When BaFe2(PO4)2 (space group #1) is calculated with r²SCAN+U, the distance to the convex hull is 0.0 meV/atom and the crystallographic density D_x is 4.51 g cm⁻³. We ran LDA+U on delafossite PdCoO2 and found that its DOS within ~0.2 eV of E_F is 0.117 states/eV per atom. When the sodium thallium oxide NaTlO2 (space group #166) is calculated with r2SCAN, the mean atomic volume is 13.4 Å³ per atom. When amorphous Ge41Sb25Se34 is calculated with r²SCAN with HSE06's shift (remark: a learned potential made the glass; this method failed a lab check: Tauc gap, between like materials), the theoretical optical band gap (Tauc) is 0.584 eV.